An O interstitial in orthorhombic Ba3Ti2O7 (space group Fmm2) was studied in r2SCAN with HSE06 band edges, where its emission width at 300 K (hole capture at charge -2) equals 0.53 eV.

N substituting for O in tetragonal Na2HgO2 (space group I4/mmm) was studied in r2SCAN with HSE06 band edges, where its emission width at 300 K (hole capture at charge -1) equals 0.43 eV.

A vacant O site in monoclinic Ca2Ge3O8 (space group C2/m) (8j, frac. coords. 0.1 0.22 0.89) was studied in r2SCAN with HSE06 band edges (remark: further charges may be stable), where its emission width at 300 K (hole capture at charge 0) equals 0.72 eV.

Within r2SCAN with HSE06 band edges, a vacant F site in monoclinic Cd(HF)(AsF6)2 (space group P2_1/c) (4e site (0.35, 0.72, 0.16)) (remark: From another starting structure this defect rearranged the whole cell, so a lower form exists, its energies are upper limits, and its levels may be wrong) is found to have an emission width at 300 K (hole capture at charge 0) of 0.99 eV.

Mg substituting for Ca in monoclinic calcium dihydrogen pyrophosphate (space group C2/c) was studied in r2SCAN with HSE06 band edges, where its emission width at 300 K (electron capture at charge +1) equals 1.00 eV.

Within r2SCAN+rVV10 with HSE06 band edges, Sn on Ga's site in GaPoBr (space group P21/c) is found to have an emission width at 300 K (hole capture at charge 0) of 0.38 eV.

Within r2SCAN with HSE06 band edges, a vacant N site in orthorhombic Ba2Si5N8 (space group Pmn2_1) (2a position with (x, y, z) = (0, 0.8, 0.84)) is found to have an emission width at 300 K (hole capture at charge 0) of 0.61 eV.

Within r2SCAN+rVV10 with HSE06 band edges, Ta substituting for In in ZB indium monophosphide is found to have an emission width at 300 K (electron capture at charge +2) of 0.21 eV.

Within r2SCAN+rVV10 with HSE06 band edges, Se vacancy in CdGa4Sb4Se (space group R3m) is found to have an emission width at 300 K (hole capture at charge -1) of 0.30 eV.

Within r2SCAN+rVV10 with HSE06 band edges, Zr on Sc's site in Sc2TeSe2 (space group Immm) is found to have an emission width at 300 K (hole capture at charge 0) of 0.24 eV.

Co substituting for Zn in rhombohedral ZnPtF6 (space group R-3) was studied in r2SCAN with HSE06 band edges (remark: further charges may be stable), where its emission width at 300 K (electron capture at charge +1) equals 0.40 eV.

Within r2SCAN with HSE06 band edges, F substituting for Se in monoclinic OsSbSe (space group P2_1/c) is found to have an emission width at 300 K (electron capture at charge 0) of 0.27 eV.

F substituting for O in trigonal ScAlTeO6 (space group P-31c) was studied in r2SCAN with HSE06 band edges (remark: further charges may be stable), where its emission width at 300 K (hole capture at charge -1) equals 0.73 eV.

Au substituting for Zr in polar orthorhombic zirconium(IV) oxide was studied in r2SCAN with HSE06 band edges, where its emission width at 300 K (hole capture at charge -2) equals 0.64 eV.

Bi on the Ga site in cubic Bi3Ga5O12 (space group Ia-3d) (16a position with (x, y, z) = (0, 0, 0)) was studied in r2SCAN with HSE06 band edges (remark: further charges may be stable), where its emission width at 300 K (electron capture at charge +2) equals 0.75 eV.

Within r2SCAN with HSE06 band edges, a vacant Mg site in magnesium metagermanate ilmenite (remark: further charges may be stable) is found to have an emission width at 300 K (electron capture at charge -1) of 0.75 eV.